Compound & Space group & Method & Result \\
\hline
C16H16N2O & P-1 & r2SCAN+rVV10 & energy above the hull (EAH) 214 meV/atom; E$_{coh}$ 4.98 eV per atom; ρ$_{calc}$ 1.40 g/cc \\
SrCaLaBiO$_{6}$ & Pc & r2SCAN & energy above the hull (EAH) 0.0 meV/atom; E$_{coh}$ 5.36 eV per atom; ρ$_{calc}$ 6.37 g/cc; formation energy with SOC -2.600 eV per atom \\
Cs$_{2}$HgSnI$_{4}$ & C2/m & r2SCAN+rVV10 & energy above the hull (EAH) 80 meV/atom; E$_{coh}$ 2.49 eV per atom; ρ$_{calc}$ 5.14 g/cc; formation energy with SOC -1.016 eV per atom \\
K3LaCe2Se6 & C2/m & r2SCAN+rVV10 & energy above the hull (EAH) 0.0 meV/atom; E$_{coh}$ 4.71 eV per atom; ρ$_{calc}$ 4.46 g/cc \\
CsCuRhF6 & Imma & r2SCAN+U & energy above the hull (EAH) 0.0 meV/atom; ρ$_{calc}$ 4.85 g/cc \\
BiCr$_{3}$(BO$_{3}$)$_{4}$ & R32 & r2SCAN+U & energy above the hull (EAH) 7 meV/atom; ρ$_{calc}$ 5.05 g/cc; formation energy with SOC -2.399 eV per atom \\
Cu2BrCl3 & C2/m & r2SCAN+U+rVV10 & energy above the hull (EAH) 8 meV/atom; ρ$_{calc}$ 3.93 g/cc \\
ordered Cs$_{0.8}$Rb$_{0.2}$Cl & Immm & r2SCAN+rVV10 & energy above the hull (EAH) 36 meV/atom; E$_{coh}$ 3.34 eV per atom; ρ$_{calc}$ 3.28 g/cc \\
Y$_{2}$MoO$_{4}$(SeO$_{3}$)$_{2}$ & P$\bar{1}$ & r2SCAN & energy above the hull (EAH) 0.0 meV/atom; E$_{coh}$ 5.46 eV per atom; ρ$_{calc}$ 4.86 g/cc \\
NiSnF6 & C2/m & r2SCAN+U & energy above the hull (EAH) 12 meV/atom; ρ$_{calc}$ 4.32 g/cc; formation energy with SOC -2.572 eV per atom \\
KCe$_{2}$Ag$_{3}$S$_{6}$ & C2/m & r2SCAN+rVV10 & energy above the hull (EAH) 89 meV/atom; E$_{coh}$ 4.35 eV per atom; ρ$_{calc}$ 4.95 g/cc \\
Rb2Mg3Br8 & C2/m & r2SCAN+rVV10 & energy above the hull (EAH) 37 meV/atom; E$_{coh}$ 3.24 eV per atom; ρ$_{calc}$ 3.47 g/cc \\